DFT results

Q: What does PET-OMAD-S (machine-learned potential) give for Lu3SeS2 in P-3m1?
A: The unit cell volume (Z = 1) is 119.7 Å³.

Task: estimate the DFT-r2SCAN result for CaHgIn in Pnma.
Answer: unit cell volume (12 atoms) 310.3 Å³

Q: What does MACE-MPA-0 (machine-learned potential) give for Sn5GePb4 in Cm?
A: The unit cell volume is 740.7 Å³, the number of formula units Z is 2 and the volume per atom is 37.03 Å³.

Q: What does DFT-PBE give for Pd3Au3Sn2 in R-3m?
A: The unit cell volume (hexagonal axes, 24 atoms) is 434.9 Å³.